{"formula": "MoLiO2", "sg": "Pmmn, no. 59", "xc": "r2SCAN+U", "volume of the unit cell (8 atoms) [Å³]": 81.84}
{"formula": "SnHfPb2O6", "sg": "P4mm, no. 99", "xc": "MACE-MPA-0 (machine-learned potential)", "conventional cell volume (10 atoms) [Å³]": 144.0}
{"formula": "Cu2Ag7", "sg": "P-31m", "xc": "r2SCAN+D4", "unit cell volume (Z = 1) [Å³]": 142.7}
{"formula": "CdTl2GeSe4", "sg": "I-42m, no. 121", "xc": "DFT-HSE06", "cell volume (16 atoms) [Å³]": 452.4, "volume per atom [Å³]": 28.27}